an amorphous SiO2/HfO2 stack with an oxide layer whose cations are 50% beryllium and 50% yttrium was studied in r²SCAN (remark: a learned potential made the glass), where its threshold voltage shift equals -0.148 V, its increase in total thickness (Δd) equals 1.81 Å and its per-cation energy referenced to the corresponding crystalline oxide equals 0.121 eV.

Within r²SCAN, SiO2/HfO2 (amorphous, dipole layer: B oxide) (remark: a learned potential made the glass) is found to have a threshold voltage shift of -0.070 V, an increase in total thickness (Δd) of 2.22 Å and a per-cation energy referenced to the corresponding crystalline oxide of 0.133 eV.

amorphous SiO2/largely crystalline HfO2 with an oxide layer whose cations are 75% Mg and 25% Ga was studied in r²SCAN (remark: a learned potential made the glass), where its threshold voltage shift equals -0.257 V, its increase in total thickness (Δd) equals 1.627 Å and its per-cation energy referenced to the corresponding crystalline oxide equals 0.085 eV.

amorphous SiO2/largely crystalline HfO2 with an oxide layer whose cations are 75% Tl and 25% Al was studied in r²SCAN (remark: a learned potential made the glass), where its threshold voltage shift equals -1.077 V, its increase in total thickness (Δd) equals 2.556 Å and its per-cation energy referenced to the corresponding crystalline oxide equals -0.474 eV.

amorphous SiO2/largely crystalline HfO2 with an oxide layer whose cations are 50% Al and 50% W was studied in r²SCAN (remark: a learned potential made the glass), where its threshold voltage shift equals 0.095 V, its increase in total thickness (Δd) equals 3.168 Å and its per-cation energy referenced to the corresponding crystalline oxide equals 0.238 eV.